{"compound": "B2 RuGa", "method": "vdW-DF2", "net moment [μB/formula unit]": 0.00}
{"compound": "Hf1 Mg1 N2", "space_group": "I41/amd", "method": "HSE06 hybrid DFT", "net moment [μB/formula unit]": 0.00}
{"compound": "LaCo2Ga", "space_group": "Pnma", "method": "GGA-PBE", "net moment [μB/formula unit]": 0.00}
{"compound": "Mg10 Mn3 O16", "space_group": "C2/m", "method": "r2SCANh", "net moment [μB/formula unit]": 0.00}
{"compound": "MgBe2As2", "space_group": "P-3m1", "method": "HSE06 hybrid DFT", "net moment [μB/formula unit]": 0.00}
{"compound": "Mo1 O5 Si1", "space_group": "P4/n", "method": "r2SCAN meta-GGA", "net moment [μB/formula unit]": 0.00}
{"compound": "TaWS", "space_group": "P4/nmm", "method": "vdW-DF3-opt2", "net moment [μB/formula unit]": 0.00}
{"compound": "Ti2TeCl4", "space_group": "C2/c", "method": "r2SCAN+U+rVV10", "net moment [μB/formula unit]": 0.00}
{"compound": "CoMoF6", "space_group": "R-3", "method": "r2SCAN+U+rVV10", "net moment [μB/formula unit]": 1.00}
{"compound": "Ac2 Ca1 Ge1 O6", "space_group": "R-3", "method": "HSE06 hybrid DFT", "net moment [μB/formula unit]": 0.00}
{"compound": "NpF4", "space_group": "I41/amd", "method": "r2SCAN meta-GGA", "remark": "another spin order may be lower", "net moment [μB/formula unit]": 3.0}
{"compound": "Al2 Ca1 Eu2 Ge4", "space_group": "C2/m", "method": "r2SCAN meta-GGA", "net moment [μB/formula unit]": 14.00}
{"compound": "GdB3O6", "space_group": "C2/c", "method": "r2SCAN meta-GGA", "net moment [μB/formula unit]": 7.0}
{"compound": "Co1 Ni1 Ru1 W1", "space_group": "Pmmm", "method": "MS-B86bl", "remark": "other calculations of this phase find no net moment", "net moment [μB/formula unit]": 1.01}
{"compound": "Be3 H4 Te5 Zn4", "space_group": "P-4", "method": "r2SCAN+rVV10", "net moment [μB/formula unit]": 0.00}
{"compound": "Au1 Ca1 F7", "space_group": "P-1", "method": "GGA-PBE", "net moment [μB/formula unit]": 0.00}